formula & symmetry & system & theory & remark & result \\
\hline
BaAgPuS₃ & Cmcm & - & r2SCAN+rVV10 & - & net magnetic moment 0.83 μB/atom \\
L12 TiIr₃ & Pm3̄m & - & rev-vdW-DF2 & - & lowest optical phonon at the zone centre (negative if imaginary) 129.2 cm⁻¹ \\
Ba2CuTeO6 & P-1 & at 300 K & r²SCAN & - & cubic forces at classical thermal displacements percent of harmonic 16; four phonon percent of heat carrying phonons scattering 18; tunnelling percent of conductivity 24 \\
Sr₂CaV₂O₈ & R3̄m & - & r²SCAN & - & gap slope with pressure 9.9 meV/GPa; theoretical gap slope with log volume -0.90 eV; theoretical least direct gap slope with log volume -1.23 eV; hydrostatic bulk modulus 90.7 GPa \\
ordered Sr₀.₂₅Ca₀.₇₅O & Pm3̄m & N_{O}, 1b site (0.5, 0.5, 0.5), under growth conditions most favorable to the defect & r2SCAN with HSE06 band edges & - & formation energy with Fermi level in mid gap 0.69 eV \\
MoTeS/BiOI van der Waals heterostructure & - & - & r2SCAN+rVV10 & - & binding energy 14.2 meV/Å²; spacing 3.54 Å; interface dipole 0.108 eV \\
AgAuF₆ & R3̄ & negative charge carriers (e⁻) & r2SCAN with spin–orbit coupling & The undoped crystal's own electrons and holes change the coefficient by 10 μV/K or more up to 10¹⁸ per cm³ at 600 K and up to 10¹⁹ at 900 K, and the second set's often at heavier doping and lower temperature too. Those values, of which some even have their sign reversed, hang on the gap, and on giving electrons and holes the same relaxation time. r2SCAN usually makes a gap too narrow. HSE06 gives these bands a gap of 1.39 eV & Seebeck coefficient at 300 K (doping 1e+18 per cm³) -680 μV/K; Seebeck coefficient at 300 K (doping 1e+19 per cm³) -481 μV/K; Seebeck coefficient at 300 K (doping 1e+20 per cm³) -285 μV/K; Seebeck coefficient at 300 K (doping 1e+21 per cm³) -108 μV/K \\
Au4InBi & F-43m & - & r²SCAN & - & states at Fermi level with spin-orbit coupling 0.29 per eV per atom \\
orthorhombic zinc silicon nitride & Pna2₁ & - & HSE & - & volume 10.3 Å³/atom \\
film of cubic PbTiO₃ (100) on Cu₂ZnSnS₄ (001), lattice match 2 & - & - & r2SCAN+rVV10 & - & work of separation 2.31 J/m²; shortest distance across 2.07 Å \\
gallium vanadate (GaVO₄) & C2/m & Hᵢ & r2SCAN with HSE06 band edges & - & unpaired electrons (charge +1) 0.00; unpaired electrons (charge 0) 1 \\
Ta₂Ru₃Ge₂ & R3m & - & r²SCAN & - & mean Bader basin volume (Ta) 13.8 Å³; mean Bader basin volume (Ru) 17.3 Å³; mean Bader basin volume (Ge) 15.7 Å³ \\
Ca₃Pt₃Tl₂Pb & Amm2 & - & r²SCAN & - & reflectance (450 nm) 49 %; reflectance (550 nm) 60 %; reflectance (633 nm) 61 %; reflectance (650 nm) 61 % \\
CaEuFeSbO₆ & Pm & - & r2SCAN+U & - & nearest neighbours (Sb–O) 1.95 Å; nearest neighbours (Fe–O) 2.02 Å; nearest neighbours (Ca–O) 2.33 Å; nearest neighbours (Eu–O) 2.34 Å \\
Li(O₂)₄ & R3̄m & (112̄0) face, terminated by a half layer of O over LiO₄ & r2SCAN+rVV10 & - & outer atoms move out from slab middle (O) 0.29 Å \\
SrNbNO₂ & Ima2 & - & HSE & - & volume 13.3 Å³/atom \\
CaZnSi₂O₆ clinopyroxene & - & V_{Si}⁰, Si-rich limit & r²SCAN & - & unrelaxed formation energy 15.41 eV; change of net moment 2 μB \\
Au₂SeBr₃ & P1̄ & - & r2SCAN+rVV10 shifted to the HSE06 gap & - & theoretical onset above band gap 0.10 eV; onset of direct absorption at 10 per μm 0.98 eV; direct absorption at 589 nm 30 per μm; efficiency of an ideal solar cell 0.5 μm thick by direct absorption 23.3 % \\
CaMn₃Sn₄O₁₂ & Im3̄ & - & r2SCAN+U & - & energy above hull 49 meV/atom; density 6.08 g/cm³; formation energy with spin-orbit coupling -2.080 eV/atom \\
AgAu₆Zn₂ & P6̄2m & - & r²SCAN & - & states at the Fermi level 0.25 per eV per atom \\
wurtzite-derived Zn₃MoN₄ & - & - & r²SCAN & - & electronic permittivity by r2SCAN 7.06 \\
CrF₃·3H₂O & R3m & - & r2SCAN+U+rVV10 & - & electrons per atom (filled shells, F 2p) 5.6; band centre from the valence band top (filled shells, F 2p) -3.52 eV \\
RhAu2Zn2 & Cmmm & - & r²SCAN & - & states at Fermi level with spin-orbit coupling 0.24 per eV per atom \\
Co₆PdCu & Pmm2 & - & PET-OMat-S (machine-learned potential) & - & formation energy 0.05 eV/atom \\
chalcostibite copper antimony disulfide & - & V_{Sb}, under the most favorable growth conditions for the defect & r2SCAN+rVV10 with HSE06 band edges & further charges may be stable & formation energy with Fermi level in mid gap 1.26 eV \\
Sr₃LaNb₃O₁₂ & R3 & - & r²SCAN & - & energy above hull 5 meV/atom; cohesive energy 6.58 eV/atom; density 5.71 g/cm³ \\
La₆AgGa₅ & Immm & - & r²SCAN & - & mean Bader charge (La) 1.23 e; mean Bader charge (Ag) -1.06 e; mean Bader charge (Ga) -1.27 e \\
MgGa5 & R32 & neutral Ga-on-Mg antisite, 24-atom cell & HISS & - & density of states within about 0.4 eV of the Fermi level 0.309 states/eV per atom \\
Ba₆RhN₂I₃ & C2/m & - & r2SCAN+rVV10 & - & electrons per atom (filled shells, I 5p) 5.7; band centre from the valence band top (filled shells, I 5p) -3.22 eV \\
ordered Ba₀.₅Ca₀.₅Te & C2/m & - & r2SCAN with spin–orbit coupling & - & valence split off energy 0.83 eV; valence spin splitting 0.00 meV; valence spin splitting coefficient α 0.00 eV Å; conduction spin splitting 0.00 meV; conduction spin splitting coefficient α 0.00 eV Å \\
BaCuS3 & P21/c & neutral Cu vacancy & r²SCAN & - & change of the net moment by a vacancy 0.00 μB \\
O1-nickel dioxide & P3̄m1 & sheared by +3.38% between the [112̄0] and [11̄00] axes & rev-vdW-DF2 & doubtful & mean electron effective mass 0.74 m_e \\